DFT results

monoclinic C12H13NO2 (No. 4) by r2SCAN+rVV10 → mean C Bader volume 9.5 Å³, mean H Bader volume 6.6 Å³, mean O Bader volume 16.7 Å³, mean N Bader volume 11.4 Å³